First-principles data

crystal & symmetry & case & functional & result \\
\hline
Li$_2$Cu$_3$Si & R-3m & - & r2SCAN & 300 K resistivity of 8-nm-wide square nanowires from r2SCAN, corrected for spin-orbit interaction where applicable 15.5 μΩ·cm; Drude relaxation time at 300 K (r2SCAN, with any spin-orbit correction) 9.8 fs; ρ$_{ph}$(77 K) from Ziman's formula (r2SCAN, with any SOC correction) 1.55 μΩ·cm; plasma frequency (r2SCAN, with any SOC correction) 6.33 eV; phonon-limited TCR at 300 K (r2SCAN, including any SOC correction) 0.385 % per K; r2SCAN electrical resistivity anisotropy ratio (max/min, including any SOC correction) 1.94 \\
Cu$_4$Zn$_3$Al & Im-3m & spin-orbit: if heavy & r2SCAN & 300 K resistivity of 8-nm-wide square nanowires from r2SCAN, corrected for spin-orbit interaction where applicable 14.6 μΩ·cm \\